Computed values

According to r2SCAN, SnGe6Si (I-42m) has a unit cell volume of 380.3 Å³ and a number of atoms in the cell of 16.
According to PBEsol, TiCrH$_{5}$ (Immm) has a unit cell volume (14 atoms) of 121.2 Å³.
At the r2SCAN level, Ga₄NiSm (No. 63) shows a unit cell volume (24 atoms) of 412.8 Å³.
At the SevenNet-0 (machine-learned potential) level, CdSc$_{2}$S$_{4}$ thiospinel shows a unit cell volume (Z = 8) of 1271 Å³.
According to LDA, CuAu-ordered Ga$_{2}$PAs (P-4m2) has a unit cell volume of 83.67 Å³ and a number of formula units Z of 1.
According to PET-OMat-S (machine-learned potential), In3P2Sb (Imm2) has a unit cell volume (12 atoms) of 353.9 Å³.
At the PBE level, CrSeCl (P3m1) shows a unit cell volume of 76.83 Å³, a number of formula units Z of 1 and a volume per atom of 25.61 Å³.
At the PBE level, InSn (P63/mmc) shows a unit cell volume of 119.6 Å³ and a number of atoms in the cell of 4.
According to r2SCAN, Ga3Al4P6As (R3m) has a unit cell volume (hexagonal axes) of 870.2 Å³, a number of atoms in the cell of 42 and a volume per atom of 20.72 Å³.
According to r2SCAN, FeCrSc (C2/m) has a unit cell volume (Z = 4) of 189.8 Å³.
According to PBEsol, zinc-blende GaP (F-43m) has a unit cell volume of 160.8 Å³ and a number of atoms in the cell of 8.
At the HSE06 level, CdBeGe$_{2}$As$_{4}$ (I-4) shows a unit cell volume of 358.1 Å³ and a number of atoms in the cell of 16.